Calculated properties

formula & space group & theory & spectral position of the reflectivity minimum [nm] & minimum reflectance of the dip [%] \\
\hline
BaAgAu$_{4}$Sn$_{2}$ & R$\bar{3}$m, no. 166 & r2SCAN & 410 & 54 \\
Fe$_{5}$Co$_{4}$ & I4/mmm, no. 139 & r2SCAN & 460 & 49 \\
NiB & I41/amd & r2SCAN & 720 & 49 \\
Ca$_{4}$Ag$_{3}$Ga & Pmm2, no. 25 & r2SCAN & 580 & 63 \\
CaCoGe$_{2}$ & Cmcm, no. 63 & r2SCAN & 480 & 35 \\
Y$_{2}$Ni$_{4}$AuGe$_{3}$ & P$\bar{4}$m2, no. 115 & r2SCAN & 400 & 36 \\
CaNi$_{4}$Bi$_{12}$ & Im$\bar{3}$, no. 204 & r²SCAN+rVV10 & 460 & 58 \\
NdPdTl & P$\bar{6}$2m, no. 189 & r2SCAN & 520 & 47 \\
Ba$_{2}$AlGe & Amm2, no. 38 & r2SCAN & 630 & 40 \\
Y$_{3}$Ga$_{2}$Si$_{2}$ & C2/m, no. 12 & r2SCAN & 750 & 41 \\
Ni$_{6}$In$_{2}$AlSn$_{3}$ & Pmm2, no. 25 & r2SCAN & 420 & 36 \\
YZrTaN$_{3}$ & P2$_{1}$/m, no. 11 & r2SCAN & 470 & 29 \\